Simulation summary

With GGA-PBE, we obtain for MnCo (P4/mmm) a maximum local moment m_max of 2.43 μB, a saturation magnetisation μ_0M_s of 0.00 T, a magnitude of the spin polarization at the Fermi level of 0.0 % and a magnetic energy difference ΔE = E_other − EFM (lowest-energy other order) of -262 meV per magnetic atom.